Computed values

Calculations on trigonal Pt4Ag3Au5 [P-3m1] with r²SCAN yield a unit-cell volume (Z = 1) of 199.0 Å³.
With r2SCAN+U, we obtain for rhombohedral RbAgNi2F6 [R32] a unit cell volume (hexagonal axes, 30 atoms) of 387.3 Å³ and a volume per atom of 12.91 Å³.
Calculations on cubic Sc6MgCdC2 [Fm-3m] with MACE-MPA-0 (machine-learned potential) yield a cell volume V of 761.0 Å³ and a number of atoms in the cell of 40.
With r²SCAN, we obtain for triclinic Ba8Cu3Au3Zn2 [P1] a volume of the conventional unit cell of 544.6 Å³, a number of atoms in the cell of 16 and a volume per atom of 34.04 Å³.
With PBEsol, we obtain for rhombohedral AgAuCl2 [R-3m] a unit cell volume (hexagonal axes, 12 atoms) of 240.9 Å³.
Calculations on rhombohedral Nb2Be3Al [R-3m] with r²SCAN yield a cell volume V (hexagonal axes) of 228.6 Å³ and a number of atoms in the cell of 18.
Calculations on HfTiO4 [I-4m2] with PET-MAD-S 1.6 (machine-learned potential) yield a unit-cell volume of 152.5 Å³ and a number of atoms in the cell of 12.
With HSE12s+SOC, we obtain for orthorhombic CrMo2Si [Ama2] a conventional cell volume (16 atoms) of 212.0 Å³.